First-principles data

When La$_2$TeS$_2$ (No. 164) (at 300 K) is calculated with r2SCAN+rVV10, the a-axis lattice thermal conductivity is 4.6 W/(m·K), the LTC along the b-axis is 4.6 W/(m·K) and the κ$_{ph}$ ∥ c is 5.4 W/(m·K).

We ran DFT-LDA on a Ge$_{\mathrm{Te}}$ center in Sb$_2$Se$_2$Te (No. 160) (1 in 7) and found that its energy of substitution is 1.37 eV.